When ZnIn2TeSe3 (P1) is calculated with r²SCAN+rVV10, the volume is 28.5 Å³/atom.